Formula & Symmetry & Functional & Remark & Total magnetic moment [μB per formula unit] \\
\hline
CaGeTe2 & R-3m & HSE06 & - & 0.00 \\
tetragonal barium cyanamide & - & r2SCAN & - & 0.00 \\
Hf2Pt2In & P4_2/mnm & r2SCAN & - & 0.00 \\
Sr4Gd3Cu3 & P6_3mc & PBE+U & another spin order may be lower & 23.75 \\
Mn3Al2Si4 & Cmcm & r2SCAN & - & 0.00 \\
LiVWO6 & Ama2 & PBE & - & 0.00 \\
SrV4O8 & C2/m & r2SCAN+U & - & 6.00 \\
CrBO4 & I-4 & HSE06 & another spin order may be lower & 1.00 \\
calcium indate (CaIn2O4) & P4_122 & r2SCAN & - & 0.00 \\
Be2PoTe & Pna2_1 & r2SCAN & - & 0.00 \\
FeMn2TiO6 & R3 & OFR2 & another spin order may be lower & 6.0 \\
thallium calcium chloride (TlCaCl3) & Pnma & r2SCAN+rVV10 & - & 0.00 \\
SmIr2Sn2 & I4/mmm & HSE06 & another spin order may be lower & 6.05 \\
cobalt(II) oxide (CoO) & Cmc2_1 & AM05 & - & 0.00 \\
NiTi4N3 & P6_3/mmc & PBE & - & 0.00 \\
Fe3Co3Pt & I4mm & r2SCAN & another spin order may be lower & 14.74 \\